First-principles data

Within r2SCAN, AuPdSb2 (P-3m1) is found to have a conventional cell volume of 89.24 Å³ and a number of atoms in the cell of 4.
Within HSE06, BaIrNiCu (R3m) is found to have a conventional cell volume (hexagonal axes) of 250.7 Å³, a number of formula units Z of 3 and a volume per atom of 20.90 Å³.
Sc2SnTe5 (Cm) was studied in r2SCAN+rVV10, where its conventional cell volume (144 atoms) equals 4437 Å³.
Within r2SCAN, La2RuCu3Sn4 (P-4m2) is found to have a conventional cell volume (Z = 1) of 216.8 Å³.
Within r2SCAN, NiPt2W (I4/mmm) is found to have a conventional cell volume (8 atoms) of 112.4 Å³.
In31LuSe32S16 (Cm) was studied in HSEsol, where its conventional cell volume (Z = 2) equals 5294 Å³.
Within r2SCAN+rVV10, Rb2Se3 (Cmc21) is found to have a conventional cell volume (Z = 4) of 660.6 Å³.
ZnSnSe2 (P4/mmm) was studied in PET-OMAD-S (machine-learned potential), where its conventional cell volume (4 atoms) equals 89.43 Å³ and its volume per atom equals 22.36 Å³.
Within r2SCAN+rVV10, Al2Te2Se (Cc) is found to have a conventional cell volume of 625.8 Å³ and a number of atoms in the cell of 20.
Within r2SCAN, Ca5GeP2 (P21/m) is found to have a conventional cell volume of 850.6 Å³, a number of atoms in the cell of 32 and a volume per atom of 26.58 Å³.
fluorite ThO2 was studied in r2SCANh, where its conventional cell volume equals 175.0 Å³ and its number of atoms in the cell equals 12.
pyrochlore Hg2Sb2O7 was studied in r2SCAN+rVV10, where its conventional cell volume (Z = 8) equals 1113 Å³.